Computed values

According to r²SCAN with spin–orbit coupling, C48H20Cl4 (space group P-1, No. 2) has an electronic band gap at the r2SCAN+SOC level of 2.20 eV.